| Crystal | Space group | Method | Result |
|---|---|---|---|
| PtCaBaAs2 | Pmmn | r2SCAN | unit cell volume (10 atoms) 250.0 Å³ |
| Pb2ZrSnO6 | P4/mmm | PBE | unit cell volume (Z = 1) 143.5 Å³ |
| C12H16I3KMnO15 | P1 | r2SCAN+U+rVV10 | unit cell volume (48 atoms) 560.6 Å³; volume per atom 11.68 Å³ |
| AuNa3O | Pm-3m | SevenNet-0 (machine-learned potential) | unit cell volume 99.86 Å³; number of formula units Z 1 |
| Pt5AuO8 | P-4m2 | r2SCAN | unit cell volume (14 atoms) 177.2 Å³ |
| Mn2Ba2CsH11 | I4/mmm | r2SCAN | unit cell volume 506.9 Å³; number of formula units Z 2; volume per atom 15.84 Å³ |
| Sn2Rh | Cmce | HSE06 | unit cell volume 485.9 Å³; number of formula units Z 8 |
| PtMgCa | I4/mmm | PBEsol | unit cell volume 259.6 Å³; number of formula units Z 4; volume per atom 21.63 Å³ |
| TaNi | P4/mmm | r2SCAN | unit cell volume (2 atoms) 28.07 Å³ |
| CdZnCa2Ba2 | Amm2 | PBEsol | unit cell volume 459.2 Å³; number of formula units Z 2 |
| Cs3NO4 | Pmmn | PBE | unit cell volume (16 atoms) 342.2 Å³ |
| MgSi3 | P2_1/c | r2SCAN | unit cell volume (Z = 16) 1310 Å³; volume per atom 20.47 Å³ |
| C17H10N5O8Te4 | P-1 | rVV10 | unit cell volume 1127 Å³; number of atoms in the cell 88 |
| chalcopyrite CuAlSe2 | I-42d | r2SCAN | unit cell volume 345.8 Å³; number of formula units Z 4 |
| HgCd4Te5 | I-4 | r2SCAN+rVV10 | unit cell volume 692.5 Å³; number of formula units Z 2; volume per atom 34.63 Å³ |
| LaBO3 | C2/c | HSEsol | unit cell volume (60 atoms) 736.2 Å³; volume per atom 12.27 Å³ |
| Sc2ZnSSe3 | P1 | PBEsol | unit cell volume (7 atoms) 183.1 Å³; volume per atom 26.15 Å³ |
| SnNi3Mg2 | P-3m1 | r2SCAN | unit cell volume (Z = 1) 84.48 Å³; volume per atom 14.08 Å³ |
| BaCaF2 | C2/m | HSE06 | unit cell volume (8 atoms) 212.3 Å³ |
| K2RbFrCl4 | P2/m | HSE06 | unit cell volume 293.1 Å³; number of formula units Z 1 |
| ordered Zr1.5Ti0.5N | Amm2 | PBEsol | unit cell volume (12 atoms) 177.5 Å³ |
| Zn3AcN3 | R-3c | HSE06 | unit cell volume (hexagonal axes) 694.7 Å³; number of formula units Z 6; volume per atom 16.54 Å³ |
| Al2PSb | R3m | PBE | unit cell volume (hexagonal axes) 303.3 Å³; number of formula units Z 3 |
| Be4TeO3 | P-43m | SCAN+rVV10 | unit cell volume (Z = 1) 82.56 Å³; volume per atom 10.32 Å³ |